[r2SCAN meta-GGA] tetragonal lithium oxide [P42/mnm], at a temperature of 300 K: 50% quantile of the κ_L-weighted phonon frequency distribution for a 100 nm grain size = 204 1/cm, 90% quantile of the κ_L-weighted phonon frequency distribution for a 100 nm grain size = 379 1/cm